{"compound": "Hf2CS MAX phase", "space_group": "P63/mmc, No. 194", "method": "DFT-PBEsol", "conventional cell volume (Z = 2) [Å³]": 115.5}
{"compound": "rutile-type IrO2", "method": "vdW-DF-cx", "volume of the unit cell [Å³]": 63.48, "number of formula units Z": 2}
{"compound": "AlGa2Rh4Y", "space_group": "R-3m, No. 166", "method": "DFT (r2SCAN)", "unit cell volume (hexagonal axes) [Å³]": 360.5, "number of atoms in the cell": 24, "volume per atom [Å³]": 15.02}
{"compound": "alpha-Sn", "space_group": "Fd-3m", "method": "DFT-PBE", "cell volume V [Å³]": 292.2, "number of atoms in the cell": 8}